[BLYP] RhIrNi2Al4 (Pmm2, No. 25): average DOS within approximately ±0.2 eV of the Fermi level = 0.426 states/eV per atom
[WC] InScBi (P4/nmm): average DOS within approximately ±0.2 eV of the Fermi level = 0.908 states/eV per atom
[PBEsol] Cu2CoAl3 (P4/mmm): average DOS within approximately ±0.2 eV of the Fermi level = 0.360 states/eV per atom, spin polarisation near the Fermi level = -15.50 %, largest atomic spin magnetic moment = 0.417 Bohr magnetons
[PBEsol] La5PSe4 (I4/mmm, No. 139): average DOS within approximately ±0.2 eV of the Fermi level = 0.494 states/eV per atom
[HSE06] HfRhIn5 (P4/mmm): average DOS within approximately ±0.2 eV of the Fermi level = 0.299 states/eV per atom
[LDA] TaWMo2C4 (P3m1, No. 156), (0001) plane strained biaxially by +2%, remaining dimensions unchanged: average DOS within approximately ±0.2 eV of the Fermi level = 0.357 states/eV per atom
[r2SCAN+SOC] Mn3Ni (Pm-3m, No. 221) (remark: doubtful: a missing or small moment may come from starting with too little spin, or none): average DOS within approximately ±0.2 eV of the Fermi level = 1.211 states/eV per atom
[BLYP] NaCoF6 (R-3, No. 148), keeping the NaIrF6 lattice: average DOS within approximately ±0.2 eV of the Fermi level = 0.942 states/eV per atom, spin polarisation near the Fermi level = -100 %, largest atomic spin magnetic moment = 1.320 Bohr magnetons